Simulation summary

According to DFT (r2SCAN), cubic V6PtAu (Pm-3) has an energy above the hull (EAH) of 22 meV/atom, a cohesive energy of 4.94 eV per atom, a density of states at the Fermi level of 0.85 per eV per atom, a γ_bare of 16.00 mJ/(mol K²), a density ρ of 10.24 g/cc and an energy of formation including the spin-orbit interaction of -0.327 eV per atom.